Calculated properties

Au9CuAg2 (Cmmm), at 4 GPa; r²SCAN+SOC; D(E) averaged from about 0.4 eV below to about 0.4 eV above E_F: 0.265 states/eV per atom
BiWO4F (C2/m); r2SCAN; nearest-neighbour W–O distance: 1.75 Å; nearest-neighbour Bi–F distance: 2.18 Å
Ba2CaCu2CdO6 (P4/mmm); r2SCAN; volume per atom: 16.0 Å^3/atom
Sr2ZnMoO6 (Fm-3m), electrons in the conduction band; r²SCAN with spin–orbit coupling; thermoelectric power (TEP) at 300 K with doping of 1e+18 per cubic centimetre: -682 μV K⁻¹; thermoelectric power (TEP) at 300 K with doping of 1e+19 per cubic centimetre: -484 μV K⁻¹; thermoelectric power (TEP) at 300 K with doping of 1e+20 per cubic centimetre: -290 μV K⁻¹; thermoelectric power (TEP) at 300 K with doping of 1e+21 per cubic centimetre: -120 μV K⁻¹
Sc3AgN (P4/mbm); r2SCAN; mean Bader charge on scandium atoms: 1.53 e; mean Bader charge on silver atoms: -2.54 e; mean Bader charge on nitrogen atoms: -2.05 e
C12H12CoN8O2 (P21/c); r²SCAN+rVV10; splitting between the top valence band and the next same-spin band: 0.07 eV
Mg3Rh4B2 (P2/m); r2SCAN; number of 4d electrons per rhodium atom in filled states: 8.5; E_F-referenced center of mass of the occupied Rh 4d partial DOS: -2.92 eV; number of 2p electrons per boron atom in filled states: 2.5; E_F-referenced center of mass of the occupied B 2p partial DOS: -5.11 eV
Ag2Nb13S24 (P3m1), (0001) surface; r2SCAN; surface energy: 0.26 J/m^2
InGa2P3 (P63mc); r2SCAN; volume per atom: 22.0 Å^3/atom
Y3TaO7 (C2221), interchange of one Ta atom and one Y atom, charge: 0; r2SCAN; site-exchange energy for two neighboring atoms: 1.57 eV
AgAlSi3O8 (P-1); r2SCAN; volume per atom: 13.1 Å^3/atom
kesterite Cu2ZnSnS4; r²SCAN+D3; calculated band-gap energy: 0.53 eV
BiTiSbO6 (P-31c); HSE06; calculated band-gap energy: 2.97 eV
LaAg2BiO2Se2 (P4mm), electrons; r²SCAN with spin–orbit coupling (remark: The undoped crystal's own electrons and holes change the coefficient by 10 μV/K or more up to 10¹⁸ per cm³ at 600 K and up to 10¹⁹ at 900 K, and the second set's often at heavier doping and lower temperature too. Those values hang on the gap, and on giving electrons and holes the same relaxation time. r2SCAN usually makes a gap too narrow. HSE06 gives these bands a gap of 0.92 eV); thermoelectric power (TEP) at 600 K with doping of 1e+18 per cubic centimetre: -379 μV K⁻¹; thermoelectric power (TEP) at 600 K with doping of 1e+19 per cubic centimetre: -218 μV K⁻¹; thermoelectric power (TEP) at 600 K with doping of 1e+20 per cubic centimetre: -77 μV K⁻¹
ScPd2Sn2 (Pmmn); r2SCAN; mean Bader charge on scandium atoms: 1.61 e; mean Bader charge on palladium atoms: -1.00 e; mean Bader charge on tin atoms: 0.19 e
CdZnO2 (P-4m2), p-type conduction; HSE06 with spin–orbit coupling; thermoelectric power (TEP) at 600 K with doping of 1e+18 per cubic centimetre: 723 μV K⁻¹; thermoelectric power (TEP) at 600 K with doping of 1e+19 per cubic centimetre: 526 μV K⁻¹; thermoelectric power (TEP) at 600 K with doping of 1e+20 per cubic centimetre: 331 μV K⁻¹; thermoelectric power (TEP) at 600 K with doping of 1e+21 per cubic centimetre: 164 μV K⁻¹
Mg3CrN3 (P63/mmc); r2SCAN; splitting between the top valence band and the next same-spin band: 0.00 eV
Ga5P3Sb2 (R3m); PET-MAD-S 1.6 (machine-learned potential); lowest zone-center optical phonon frequency (negative if imaginary): 39.80 cm^-1
Ca2NbPt4Ge3 (P-4m2); r2SCAN; principal EFG component V_zz at the Ca site: -0.86 ×10²¹ V/m²; asymmetry parameter of the electric field gradient at Ca: 0.01; magnitude of e²qQ/h at the Ca site: 0.845 MHz; highest nuclear quadrupole resonance frequency of calcium: 0.181 MHz; asymmetry parameter of the electric field gradient at Nb: 0.00
La6S5 (C2/m); r²SCAN+rVV10; mean Bader atomic volume of lanthanum: 26.2 Å³; mean Bader atomic volume of sulfur: 27.9 Å³
BaPdPt2In4 (R-3m); r2SCAN; intraband plasma frequency: 4.70 eV; v_F,rms: 7.72 ×10⁵ m/s; product of resistivity and mean free path: 18.9 ×10⁻¹⁶ Ω m²; ω_p,min: 2.31 eV; maximum Drude plasma frequency: 5.52 eV; ρ_0λ along the best axis: 14.1 ×10⁻¹⁶ Ω m²
K3CrO4 (Fmm2); r²SCAN+U; elastic tensor component C44: 12.8 GPa; elastic tensor component C55: 14.3 GPa; elastic tensor component C66: 33.5 GPa
V2MnNi9 (P4/mmm); r2SCAN; reflectivity for light of wavelength 450 nm: 69 %; reflectivity for light of wavelength 550 nm: 69 %; reflectivity for light of wavelength 633 nm: 67 %; reflectivity for light of wavelength 650 nm: 67 %
La2O2Te (101) (I4/mmm)/Mg3BN3 (10-10) (P63/mmc) heterojunction; r²SCAN+rVV10 with HSE06 band edges; valence-band offset (La2O2Te minus Mg3BN3): 0.96 eV; conduction-band offset (La2O2Te minus Mg3BN3): 1.00 eV